[r²SCAN] CaTaO₂N (Pmc2₁), (100)-oriented surface, terminated by a half-occupied layer of CaO over O, from the bulk band edges: surface ionization energy = 4.51 eV
[HSE06] Cs₇LiPb₈ (C2/c): calculated band gap = 0.97 eV
[r2SCAN shifted to the HSE06 gap] BaZn2P2 (Pnma): refractive index at 589 nm (along a) = 3.97, refractive index at 589 nm (along b) = 3.60, refractive index at 589 nm (along c) = 3.96
[r2SCAN+rVV10] film of tetragonal W₂B (001) on cubic PtSn₂ (111): work of separation = 2.60 J/m², shortest distance across = 2.67 Å, contact potential = 0.864 eV
[r2SCAN+rVV10] film of orthorhombic InBr (111) on TiO₂ (101) (I4₁/amd): work of separation = 0.51 J/m², shortest distance across = 2.34 Å, interface dipole = -0.53 eV
[r²SCAN] V₂Mn₃Fe₄Si₃ (P-3m1): energy of formation = -0.34 eV/atom
[r2SCAN+SOC] Ba₂ICl₃ (P-4m2): valence spin splitting = 0.00 meV, conduction spin splitting = 0.00 meV
[GGA-PBEsol] Ra₂LaSbO₆ (R-3), uniaxially strained by +0.75% along [11-20]: static permittivity = 26.0
[r2SCAN+rVV10] C32H34N4O6 (P-1): energy above hull = 197 meV/atom, cohesive energy = 4.95 eV/atom, density = 1.41 g/cm³
[r²SCAN] Co₂Rh (C2/m): shear modulus = 86.0 GPa, Young's modulus = 227 GPa, Poisson ratio = 0.32, density = 10.1 g/cm³, hydrostatic bulk modulus = 207 GPa, universal anisotropy index = 1.4
[r²SCAN] Ba12SrAg6 (Im-3): net moment = 0.04 μB/atom
[r2SCAN+U] infinite-layer LaNiO₂: field gradient Vzz (La) = -1.05 ×10²¹ V/m², field gradient's asymmetry (La) = 0.00, quadrupole coupling size (La) = 5.24 MHz, highest NQR line (La) = 1.12 MHz, field gradient Vzz (O) = 4.07 ×10²¹ V/m², field gradient's asymmetry (O) = 0.36
[r²SCAN] Mg₃IrZn₈ (R3m): shear modulus = 60.2 GPa, Young's modulus = 150 GPa, Poisson ratio = 0.25, density = 7.30 g/cm³, hydrostatic bulk modulus = 98.9 GPa, universal anisotropy index = 0.07
[r2SCAN+rVV10] In₂Sn₅Bi₂ (C2/m): width of hyperbolic range = 0.00 eV, mean interband ε2 from 800 to 2500 nm = 92
[HSE06] Ni₆Zn₂Ge (P-62m), (10-10)-oriented surface, thickness t = 5.9 Å: calculated band gap = 0.00 eV
[r²SCAN] GaGeO3 (P-31m): energy of formation = -1.80 eV/atom
[r2SCAN+SOC] ZnSO₄ (Pnma), negative charge carriers (e⁻): Seebeck coefficient at 900 K (doping 1e+18 per cm³) = -540 μV/K, Seebeck coefficient at 900 K (doping 1e+19 per cm³) = -343 μV/K, Seebeck coefficient at 900 K (doping 1e+20 per cm³) = -160 μV/K
[r²SCAN] Sc6AuP2Se3 (C2/m): states at the Fermi level per eV per atom of its element (Sc 3d) = 0.78, states at the Fermi level per eV per atom of its element (Au 5d) = 0.056, states at the Fermi level per eV per atom of its element (P 3p) = 0.061, states at the Fermi level per eV per atom of its element (Se 4p) = 0.080
[r2SCAN+rVV10] C11H9BrO4 (P21): electron mass (along a) = 2.5 m_e, electron mass (along b) = 19 m_e
[r2SCAN+rVV10 with HSE06 band edges] BaYAgSe3 (Cmcm), Y vacancy: transition level above valence band (-2/-3) = 0.97 eV, transition level below conduction band (-2/-3) = 1.10 eV
[r²SCAN] Cu₃Si (I4/mmm): mean Bader charge (Cu) = -0.01 e, mean Bader charge (Si) = 0.03 e
[r²SCAN] Mg₈AuZn₂ (C2/m): field gradient Vzz (Zn) = 1.73 ×10²¹ V/m², field gradient's asymmetry (Zn) = 0.79, quadrupole coupling size (Zn) = 5.11 MHz, highest NQR line (Zn) = 1.40 MHz
[r2SCAN+rVV10 with HSE06 band edges] Pm-3m YMg(110) on P41212 MgAs4(103) (remark: this method failed a lab check: a barrier's change between two metals on one substrate): electron barrier = 0.56 eV, hole barrier = 0.84 eV
[r²SCAN] LaZrS₃ (Pnma): nearest neighbours (Zr–S) = 2.53 Å, nearest neighbours (La–S) = 2.98 Å
[HSE06] Ga₇P₃As₃Sb (R3m), +2.4% [0001] uniaxial strain, lateral dimensions fixed: calculated smallest direct gap = 0.343 eV
[r2SCAN+rVV10] Ca2PbAlF9 (P-1), at 300 K: lattice thermal conductivity (a) = 1.6 W/(m K), lattice thermal conductivity (b) = 1.6 W/(m K), lattice thermal conductivity (c) = 1.1 W/(m K)
[r²SCAN] V₅Cr₅Ge₆ (Cm): magnetisation = 0.031 T, spin polarisation at Fermi level = 5 %
[r2SCAN+U] paramelaconite (Cu₄O₃): bulk modulus = 137 GPa
[HSE06] Ba₂Cd(BO₃)₂ (C2/m), (001)-oriented surface, terminated by Ba over 2 O, from the bulk band edges: surface electron affinity = -0.02 eV
[r²SCAN] CaPdUSe₃ (P2₁/m): states at Fermi level with spin-orbit coupling = 0.29 per eV per atom
[r2SCAN shifted to the HSE06 gap] BaCu₂O₂ (I4₁/amd): refractive index at long wavelengths = 2.24, electronic permittivity = 5.00, refractive index at 589 nm = 2.37, birefringence at long wavelengths = 0.025, birefringence at 589 nm = 0.048, onset of direct absorption at 1 per μm = 2.76 eV
[r2SCAN+U] MgCrO₃ (P-1): effective density of valence states at 300 K = 1.6e+20 per cm³, distance to the next valence band of its spin = 0.19 eV, distance to the valence top of the other spin = 1.24 eV